Formula, Symmetry, System, Method, Result
ZnInGaGeAs4, I-4, -, hybrid DFT (HSE06), theoretical least direct gap 0.86 eV; density 5.36 g/cm³; energy above competing phases 8 meV/atom
SnGe3Si, "Imm2, orthorhombic", "neutral Si antisite on the Ge site (Si_Ge) (site 3 of 6), 30-atom cell", DFT (PBEsol), density of states within about 0.4 eV of the Fermi level 0.067 states/eV per atom